Calculated properties

formula  method  remark  harmonic (Allen-Feldman) thermal conductivity at 100 K [W m⁻¹ K⁻¹]  harmonic (Allen-Feldman) thermal conductivity at 150 K [W m⁻¹ K⁻¹]  harmonic (Allen-Feldman) thermal conductivity at 200 K [W m⁻¹ K⁻¹]  harmonic (Allen-Feldman) thermal conductivity at 250 K [W m⁻¹ K⁻¹]  harmonic (Allen-Feldman) thermal conductivity at 400 K [W m⁻¹ K⁻¹]  harmonic (Allen-Feldman) thermal conductivity at 500 K [W m⁻¹ K⁻¹]
amorphous C72B28 at 2.901 g/cm³  r²SCAN+rVV10  a learned potential made the glass; this method failed its lab check; its conductivities tend to be low  0.454  0.882  1.32  1.71  2.54  2.85
amorphous Zn0.4In0.28Sn0.25Ga0.07O1.425  r²SCAN+rVV10  a learned potential made the glass; this method failed its lab check; its conductivities tend to be low  0.443  0.573  0.661  0.721  0.813  0.840
amorphous Zr0.64Hf0.36O2  r²SCAN+rVV10  a learned potential made the glass; this method failed its lab check; its conductivities tend to be low  0.445  0.638  0.779  0.878  1.04  1.08
amorphous Ta0.61Bi0.29Al0.1O2.11  r²SCAN+rVV10  a learned potential made the glass; this method failed its lab check; its conductivities tend to be low  0.312  0.423  0.507  0.569  0.674  0.708